Crystal & Symmetry & Functional & Unit-cell volume (Z = 1) [Å³] \\
\hline
SrCoIn$_{5}$ & P4/mmm & r2SCAN & 167.2 \\